| crystal | space group | system | method | result |
|---|---|---|---|---|
| ScNbGa | P4/nmm | - | DFT-r2SCAN | atomic volume 19.4 Å³/atom |
| Zn3CdSeTe3 | Amm2 | biaxial ε_∥ = +0.5%, (010) plane | DFT-PBEsol | lowest ω_opt(Γ) (< 0 if imaginary) 37.82 cm^-1 |
| Al2HgSb2O7 | R32 | - | DFT-r2SCAN | mass density 5.59 g cm⁻³; energy relative to competing phases 221 meV per atom; atomisation energy per atom 4.64 eV/atom |
| Co4Rh | I4/m | - | DFT-PBEsol | ΔE_f 0.06 eV/atom |